[SevenNet-0 (machine-learned potential)] Al4Zr2C5 [R-3m]: conventional cell volume (hexagonal axes, Z = 3) = 401.7 Å³
[WC] InGaSe3 [C2/m]: unit cell volume (Z = 4) = 495.1 Å³, volume per atom = 24.76 Å³
[r2SCAN+rVV10] Sr8AgN2 [C2/m]: unit cell volume (22 atoms) = 959.0 Å³, volume per atom = 43.59 Å³
[PBEsol] NpNi2 [Fd-3m]: unit cell volume (24 atoms) = 331.6 Å³, volume per atom = 13.82 Å³
[rev-vdW-DF2] MgZnSe2 [P-4m2]: unit cell volume = 101.3 Å³, number of formula units Z = 1, volume per atom = 25.32 Å³
[TM] Nb2GaAl3 [R-3m]: unit cell volume (hexagonal axes, 18 atoms) = 277.6 Å³, volume per atom = 15.42 Å³
[r2SCAN+rVV10] Rb8OBr3Cl3 [R-3m]: unit-cell volume (hexagonal axes) = 1752 Å³, number of atoms in the cell = 45
[MACE-MPA-0 (machine-learned potential)] Sc2O2Se [I4/mmm]: unit cell volume = 149.0 Å³, number of formula units Z = 2, volume per atom = 14.90 Å³
[SevenNet-l3i5 (machine-learned potential)] ScInO3 [R-3c]: volume of the conventional unit cell (hexagonal axes, 30 atoms) = 382.8 Å³
[r2SCAN] strontium nitride [P-3m1]: volume of the unit cell = 125.5 Å³, number of atoms in the cell = 5, volume per atom = 25.11 Å³
[r2SCAN] Ag2CdSnBr6 [R3]: cell volume (hexagonal axes) = 884.1 Å³, number of formula units Z = 3
[PBEsol] BaTi2PbO6 [P4/mmm]: unit cell volume (10 atoms) = 123.0 Å³
[r2SCAN+rVV10] NaAg2GeF8 [P2/m]: unit cell volume = 166.8 Å³, number of atoms in the cell = 12, volume per atom = 13.90 Å³
[PBEsol] La4Zr4BiPb3 [I4mm]: unit cell volume (24 atoms) = 687.1 Å³
[PET-OMat-S (machine-learned potential)] Al3P2As [I-4m2]: unit cell volume = 260.6 Å³, number of formula units Z = 2, volume per atom = 21.72 Å³
[r2SCAN+D3(BJ)] HfZrCl8 [P2]: volume of the unit cell = 270.5 Å³, number of formula units Z = 1
[PBEsol] NbIr [Pnma]: unit cell volume = 252.6 Å³, number of formula units Z = 8, volume per atom = 15.79 Å³
[r2SCAN] MoRhGeAs [Pmn2_1]: unit cell volume = 129.0 Å³, number of atoms in the cell = 8
[PBEsol] Mn2CoGe [F-43m] (remark: doubtful): unit cell volume (Z = 4) = 180.2 Å³
[r2SCAN] PtAg8 [I4/mmm]: volume of the unit cell (18 atoms) = 305.4 Å³, volume per atom = 16.96 Å³
[r2SCAN] grattarolaite (Fe3O3(PO4)): conventional cell volume (hexagonal axes, 33 atoms) = 380.2 Å³
[HSE06] Ba2Pd3As3 [Immm]: unit-cell volume = 723.7 Å³, number of atoms in the cell = 32, volume per atom = 22.62 Å³
[SOGGA] TiRhZn [P4mm]: conventional cell volume (6 atoms) = 84.86 Å³, volume per atom = 14.14 Å³
[PET-OMAD-S (machine-learned potential)] NaGaGeS4 [I-4]: volume of the conventional unit cell (14 atoms) = 334.9 Å³
[MACE-MPA-0 (machine-learned potential)] Li2Ag2TiSe4 [C222]: volume of the conventional unit cell = 486.8 Å³, number of atoms in the cell = 18
[r2SCAN+D3(BJ)] CaAg2SiSe4 [I222]: unit-cell volume (16 atoms) = 379.4 Å³
[B3LYP] Ta2NiS5 [Cmcm] (remark: it relaxed far from the starting structure): cell volume V = 1155 Å³, number of formula units Z = 4, volume per atom = 36.09 Å³
[optB86b-vdW] TlLuF6 [Amm2]: unit cell volume = 189.4 Å³, number of atoms in the cell = 16, volume per atom = 11.84 Å³
[optPBE-vdW] TiCoGeSi [Pmn21]: volume of the conventional unit cell = 111.0 Å³, number of atoms in the cell = 8
[r2SCAN+U] Sr4Cr3O10 [I4/mmm]: volume of the conventional unit cell (34 atoms) = 405.6 Å³, volume per atom = 11.93 Å³
[PET-MAD-S 1.6 (machine-learned potential)] PbGeSi3 [Imm2]: cell volume = 487.3 Å³, number of atoms in the cell = 20
[SevenNet-0 (machine-learned potential)] ilmenite-type magnesium metagermanate: cell volume (hexagonal axes) = 303.1 Å³, number of formula units Z = 6